Calculated properties

1. ordered Zn0.25Mg0.75S (Fmm2, no. 42): r2SCAN50 computed energy band gap 6.76 eV
2. Cs7Li4TlTa4O16 (P1, no. 1): r2SCANh total (electronic + ionic) dielectric constant 9.7
3. Sr12Bi4PN3 (Im-3m, no. 229): HSE06 hybrid DFT computed energy band gap 0.78 eV
4. ordered Mg1.5Zn3.5Al (R-3m, no. 166): r2SCAN meta-GGA Drude plasma frequency 5.88 eV, rms Fermi velocity ⟨v_F²⟩^(1/2) 9.47 ×10⁵ m/s, figure of merit ρ0λ 14.4 ×10⁻¹⁶ Ω m², minimum unscreened plasma frequency 5.57 eV, Drude plasma energy (maximum over directions) 6.03 eV, ρλ along the most favorable axis 14.1 ×10⁻¹⁶ Ω m²
5. C7H9NO4S (P-1): HSE06 hybrid DFT computed energy band gap 4.68 eV
6. BaAuAl2Sn (I4mm, no. 107): r2SCAN meta-GGA Ba-site Vzz 5.39 ×10²¹ V/m², asymmetry parameter of the electric field gradient at Ba 0.00, Ba quadrupolar coupling magnitude 30.7 MHz, Ba NQR frequency ν_NQR (highest line) 15.4 MHz, Al-site Vzz 2.37 ×10²¹ V/m², asymmetry parameter of the electric field gradient at Al 0.12
7. lanthanum fluorosulfide (LaSF) (P6_3/mmc, no. 194): r2SCAN meta-GGA (remark: without LO-TO splitting) highest-frequency Γ mode without LO–TO splitting 330 cm^-1
8. RbPt2Se3 (R-3m, no. 166): r2SCAN+D3(BJ) minimum optical phonon frequency ω_min at the Γ point (imaginary modes negative) 44.39 cm^-1
9. kesterite-type Ag2ZnGeS4, temperature: 300, mass of: S, mass: 127.6: Boltzmann equation in r2SCAN+rVV10, with S's mass set to 127.6 share of κ_lat due to interband phonon tunnelling at room temperature (r2SCAN, Boltzmann equation, mass substitution on one element) 23.65 %, four-phonon scattering fraction for heat-carrying modes at room temperature from the Boltzmann transport equation with r2SCAN and an altered atomic mass for one element 30.7 %, κ-weighted median phonon MFP at room temperature with mass substitution on one element (Boltzmann transport, r2SCAN meta-GGA) 3.5 nm, lattice thermal conductivity along the a axis at room temperature from the Boltzmann transport equation in r2SCAN with the atomic mass of one element changed 0.69 W m-1 K-1, κl,b (300 K, BTE, r2SCAN, mass substitution on one element) 0.69 W m-1 K-1, c-axis lattice thermal conductivity at room temperature from the Boltzmann transport equation in r2SCAN with the atomic mass of one element altered 0.55 W m-1 K-1
10. Hf3GeO8 (I-42m, no. 121): r2SCAN, of the electrons alone, at long wavelengths refr. index 2.126, optical anisotropy Δn 0.078
11. Ni9IrZn2 (P4/mmm, no. 123): r2SCAN meta-GGA magnetic moment per atom 0.46 μB per atom
12. Mn3C2 (R-3c, no. 167), (0001) slab, top layer C, then 3 Mn: r2SCAN meta-GGA WF 4.86 eV
13. Mg5Pt4Au (P4/mmm, no. 123): r2SCAN meta-GGA elastic constant C11 208 GPa, elastic constant C12 73.9 GPa, elastic constant C13 106 GPa, elastic constant C33 150 GPa, elastic constant C44 78.5 GPa, elastic constant C66 60.9 GPa
14. SrHf3As4 (P6_3/mmc, no. 194): r2SCAN meta-GGA density of states at the Fermi level with spin-orbit coupling 0.29 per eV per atom
15. ordered Sn0.5Ge0.125Si0.375 (R3m, no. 160): HISS minimum optical phonon frequency ω_min at the Γ point (imaginary modes negative) 34.30 cm^-1
16. BaSrNiGe (R3m, no. 160): r2SCAN+rVV10 bulk modulus K 22 GPa
17. ThCu2P2 (P-3m1, no. 164), 300 K: r2SCAN meta-GGA median vg (heat carriers, highest-κ direction) 1.6 km s⁻¹, median τph (heat carriers, highest-κ direction) 21 ps
18. Cs2RbTaPo4 (I-42m, no. 121): r2SCAN+rVV10 effective hole mass parallel to the ab plane 0.88 mₑ, hole effective mass along [001] 1.1 mₑ
19. YBiO3 (R3c, no. 161), n-type carriers: HSE06 with spin–orbit coupling Seebeck coefficient at 900 K and a carrier concentration of 1e+18 cm⁻³ -711 uV/K, Seebeck coefficient at 900 K and a carrier concentration of 1e+19 cm⁻³ -513 uV/K, Seebeck coefficient at 900 K and a carrier concentration of 1e+20 cm⁻³ -316 uV/K, Seebeck coefficient at 900 K and a carrier concentration of 1e+21 cm⁻³ -135 uV/K
20. Zn2PaPuO8 (Cmmm): r2SCAN meta-GGA magnetization 0.076 T
21. CuAl (P2_13, no. 198): r2SCAN meta-GGA first-neighbor distance r(Cu–Al) 2.46 Å
22. SrIr4SnP2 (P4/mmm, no. 123): r2SCAN meta-GGA Drude plasma frequency 3.53 eV, rms Fermi velocity ⟨v_F²⟩^(1/2) 5.35 ×10⁵ m/s, figure of merit ρ0λ 22.3 ×10⁻¹⁶ Ω m², minimum unscreened plasma frequency 2.45 eV, Drude plasma energy (maximum over directions) 3.95 eV, ρλ along the most favorable axis 18.4 ×10⁻¹⁶ Ω m²
23. SrGeO2S (Cmcm, no. 63): r2SCAN meta-GGA Sr-site Vzz 2.57 ×10²¹ V/m², asymmetry parameter of the electric field gradient at Sr 0.26, Sr quadrupolar coupling magnitude 19.0 MHz, Sr NQR frequency ν_NQR (highest line) 3.15 MHz, Ge-site Vzz 2.74 ×10²¹ V/m², asymmetry parameter of the electric field gradient at Ge 0.45
24. Li4Si2SeS5 (P1, no. 1): DFT-LDA (remark: doubtful) electron band mass 0.49 mₑ